At the r2SCAN level, Be4ZrN4 in P2/c shows a volume of the unit cell of 155.7 Å³ and a number of formula units Z of 2.
According to HSE06, CsMgCuSe2 in Cmme has a volume of the unit cell of 591.9 Å³ and a number of formula units Z of 4.
At the HSE06 level, Hf6PtC4 in C2/m shows a volume of the unit cell of 677.2 Å³ and a number of atoms in the cell of 44.
According to PET-OMat-S (machine-learned potential), YSc2InN4 in P2/m has a volume of the unit cell (Z = 1) of 101.7 Å³ and a volume per atom of 12.71 Å³.
According to PBEsol, SmScCo4 in F-43m (remark: doubtful) has a volume of the unit cell of 334.7 Å³, a number of formula units Z of 4 and a volume per atom of 13.94 Å³.
According to PBEsol, GaFe3O6 in R3 has a volume of the unit cell (hexagonal axes, Z = 3) of 291.6 Å³.
At the r2SCAN+rVV10 level, C13H17NO4 in P-1 shows a volume of the unit cell of 599.9 Å³, a number of formula units Z of 2 and a volume per atom of 8.570 Å³.
At the optB88-vdW level, 1T-hafnium diselenide shows a volume of the unit cell (Z = 1) of 77.23 Å³.